Simulation summary

Task: estimate the r²SCAN result for Ca2Pd3Ga4Si (P-4m2).
Answer: interband ε$_2$ at 3 eV 8.0 and interband ε$_2$ at 5 eV 5.9

Q: What does r2SCAN with HSE06 band edges give for O vacancy in CaP2O6 (Cc) (site 4a at 0.16 0.22 0.65, in the growth that favours it most) (remark: further charges may be stable)?
A: The E$_{form}$ at the VBM (q = +2) is -4.44 eV, the E$_{form}$ at the VBM (q = +1) is -0.76 eV and the E$_{form}$ at the VBM (q = 0) is 1.32 eV.

Task: estimate the HSE06 result for MnRuCoAl (F-43m) (remark: doubtful).
Answer: lowest ω$_{opt}$(Γ) (< 0 if imaginary) 175.9 1/cm

Q: What does r²SCAN give for Ni$_5$Y$_2$Zn$_5$ (Pmmm)?
A: The perceptual lightness L* is 81, the colour parameter a* is 0.00, the CIE 1976 b* coordinate is 2 and the chroma C* is 2.

Task: estimate the HSE12s result for the (10-10) surface of Y6PdBi2 (P-62m) (7.2 Å film).
Answer: theoretical energy band gap 0.00 eV

Task: estimate the r2SCAN+rVV10 result for P6/mmm YB2(10-11) on F-43m BeSe(100).
Answer: shortest film–substrate distance 1.83 Å and interfacial dipole shift -1.18 eV

Task: estimate the r²SCAN result for NaSbP2S6 (P21).
Answer: E$_{hull}$ 5 meV atom⁻¹, E$_{coh}$ per atom 3.33 eV/atom, theoretical density 2.79 g/cm^3 and ΔE$_f$ with SOC -0.520 eV/atom

Q: What does r2SCAN+rVV10 give for Br$_2$ISr (C2/m)?
A: The occupation n_5p per I atom is 5.0, the centroid of the occupied I 5p PDOS (E$_{VBM}$ = 0) is -1.79 eV, the occupation n_4p per Br atom is 5.7 and the centroid of the occupied Br 4p PDOS (E$_{VBM}$ = 0) is -1.83 eV.

Q: What does PET-OMAD-S (machine-learned potential) give for MgRh4ZnGa2 (P4/mmm)?
A: The V/N is 13.5 A^3/atom.

Task: estimate the r2SCAN with spin–orbit coupling result for positive charge carriers (holes) in CaLa$_2$Te$_4$ (I-42d).
Answer: Seebeck coefficient (1e+18 cm⁻³ doping, 900 K) 648 μV/K, Seebeck coefficient (1e+19 cm⁻³ doping, 900 K) 452 μV/K, Seebeck coefficient (1e+20 cm⁻³ doping, 900 K) 263 μV/K and Seebeck coefficient (1e+21 cm⁻³ doping, 900 K) 108 μV/K

Task: estimate the r2SCAN+D4 result for Mo$_5$Ti (C2/m).
Answer: bulk elastic modulus 248 GPa

Task: estimate the r2SCAN+rVV10 result for cubic GaAs(100) with a matlockite-type PbBrF(001) overlayer, lattice match 2.
Answer: separation work 0.383 J m-2, shortest film–substrate distance 3.11 Å and interfacial dipole shift -0.149 eV

Task: estimate the r²SCAN result for Bi$_2$O$_6$PdZn (R3).
Answer: theoretical energy band gap 0.92 eV

Q: What does r²SCAN give for FeH$_3$ (iron trihydride) (Pm-3m)?
A: The wavelength of the dip in reflectivity is 490 nm and the R$_{min}$ at the reflectivity dip is 36 %.

Task: estimate the r²SCAN result for AsCdPSi (Cc).
Answer: frequency of the most intense Raman mode 269 1/cm, Raman peak area percent (strongest line) 15, Raman scattering efficiency S of the strongest mode 420 ×10⁻⁹ per cm per sr, summed Raman efficiency ΣS_i (all peaks) 2800 ×10⁻⁹ per cm per sr and directionally averaged high-frequency permittivity 10.45

Task: estimate the r2SCAN+rVV10 result for Fm-3m SnTe(110) on Pm-3m SrTiO3(110).
Answer: separation work 0.460 J m-2, shortest film–substrate distance 2.21 Å and interfacial dipole shift 0.534 eV

Q: What does r²SCAN give for the (110) AgAlGe$_2$O$_6$ surface (C2/c) (outermost layer O, subsurface Ag, from the bulk band edges)?
A: The valence band maximum below the vacuum level is 8.04 eV.

Q: What does PBEsol+SOC give for HfI$_8$Th (I-4m2)?
A: The theoretical lowest direct bandgap is 1.260 eV.

Q: What does r²SCAN give for As$_4$Cd$_2$Ge (Pnma)?
A: The electronic contribution to the dielectric constant is 13.9, the ε$_0$ − ε$_∞$ is 4.07, the refractive index is 3.73, the birefringence Δn is 0.306, the sub-gap reflectivity R is 0.333 and the optical polarizability is 33.6 Å³ per formula unit.

Task: estimate the r2SCAN+rVV10 result for C$_{12}$H$_{13}$N$_3$O$_4$S (P-1).
Answer: occupation n_2p per N atom 2.8, centroid of the occupied N 2p PDOS (E$_{VBM}$ = 0) -6.54 eV, occupation n_3p per S atom 4.4 and centroid of the occupied S 3p PDOS (E$_{VBM}$ = 0) -1.22 eV

Q: What does r²SCAN give for Mg6Ag5Sn (Immm)?
A: The minimum magnesium–silver bond distance d$_{min}$ is 2.83 Å and the minimum magnesium–tin bond distance d$_{min}$ is 2.98 Å.

Q: What does r²SCAN give for CuAu-type copper indium disulfide?
A: The c$_V$(298 K) is 0.377 J/(g K).

Q: What does r2SCAN+rVV10 give for Al$_5$Fe$_3$ (P4/mmm)?
A: The V/N is 12.2 A^3/atom.

Task: estimate the PET-MAD-S 1.6 (machine-learned potential) result for ordered Cd$_{0.875}$Zn$_{0.125}$Se (P3m1).
Answer: c$_{44}$ 14.54 GPa, Voigt-Reuss-Hill Poisson ratio ν$_{VRH}$ 0.346, isotropic aggregate V$_P$ 3.618 km/s, speed of sound (shear waves, polycrystal) 1.757 km/s and θ$_D$ from the mean sound velocity 193.5 K